{"compound": "TlInO2", "space_group": "R-3m", "method": "r²SCAN+rVV10 with independent particles and HSE06's gap, where absorption reaches 1 per μm", "remark": "by direct transitions alone, 0.77 eV above the indirect gap", "absorption onset (α = 1 μm⁻¹) [eV]": 2.11}